When BiPtO₄ (R3̄m) is calculated with r2SCAN+rVV10, the cell volume (hexagonal axes) is 216.7 Å³ and the number of atoms in the cell is 18.
We ran PBEsol on SnGe2SiTe8 (P-4) and found that its unit cell volume is 399.4 Å³, its number of formula units Z is 1 and its volume per atom is 33.28 Å³.
We ran r2SCAN+rVV10 on Cs3Sn2I4Cl3 (Imm2) and found that its unit-cell volume is 1033 Å³ and its number of formula units Z is 2.
We ran PBEsol on ReWMo₂O₁₂ (I4mm) and found that its cell volume (Z = 2) is 438.8 Å³.
We ran r2SCAN+U on CoMn₂O₄ (I4₁/a) and found that its cell volume is 301.8 Å³ and its number of atoms in the cell is 28.
We ran PET-MAD-S 1.6 (machine-learned potential) on Al2In4P2As3Sb (P1) and found that its cell volume (12 atoms) is 317.8 Å³.
We ran PBEsol on SnP (P6̄m2) and found that its volume of the conventional unit cell is 42.06 Å³, its number of atoms in the cell is 2 and its volume per atom is 21.03 Å³.
We ran r2SCAN on Pb₂ZrTiO₆ (I4mm) and found that its unit cell volume is 271.8 Å³ and its number of atoms in the cell is 20.
When NaGeSb (P3m1) is calculated with MS2, the volume of the conventional unit cell (3 atoms) is 82.26 Å³.
When Cd₃ZnS₃Se (P3m1) is calculated with PBEsol, the cell volume is 192.2 Å³ and the number of atoms in the cell is 8.
When L12 TaAl₃ is calculated with r2SCAN, the conventional cell volume (4 atoms) is 62.64 Å³.
When PtI₂ (Pmna) is calculated with r2SCAN, the volume of the conventional unit cell is 3008 Å³ and the number of formula units Z is 26.